Simulation summary

Na3TeF [Pm-3m, no. 221] | PBEsol | volume 20.3 Å³/atom